Calculated properties

crystal; symmetry; theory; result
Nd₂(XeF₂)₅(AsF₆)₆; C2/m; r2SCAN+rVV10; stiffness coefficient c46 -0.3 GPa
LaSbF₈; P2₁/m; r²SCAN; "stiffness coefficient c44 11.5 GPa; stiffness coefficient c55 16.2 GPa; stiffness coefficient c66 14.2 GPa; stiffness coefficient c15 4.2 GPa; stiffness coefficient c25 0.3 GPa; stiffness coefficient c35 5.2 GPa"
BaCaCoN2; C2/m; r²SCAN; stiffness coefficient c46 3.6 GPa
SrCaAl2Si2N6; P1; r²SCAN; "stiffness coefficient c11 366 GPa; stiffness coefficient c12 81.5 GPa; stiffness coefficient c13 97.3 GPa; stiffness coefficient c22 308 GPa; stiffness coefficient c23 130 GPa; stiffness coefficient c33 286 GPa"
Hf₃Ge; P4₂/n; r²SCAN; stiffness coefficient c16 -1.8 GPa
Bi2MgMnO6; R3; r2SCAN+U; stiffness coefficient c15 -9.8 GPa
Sr₂Cr₂O₇; C2/m; r2SCAN+U; "stiffness coefficient c11 139 GPa; stiffness coefficient c12 47.2 GPa; stiffness coefficient c13 55.5 GPa; stiffness coefficient c22 83.2 GPa; stiffness coefficient c23 55.0 GPa; stiffness coefficient c33 84.3 GPa"
Ca4Te2SeS; P2/m; r2SCAN+rVV10; "stiffness coefficient c44 40.1 GPa; stiffness coefficient c55 40.2 GPa; stiffness coefficient c66 32.3 GPa; stiffness coefficient c15 -8.9 GPa; stiffness coefficient c25 8.9 GPa; stiffness coefficient c35 0.0 GPa"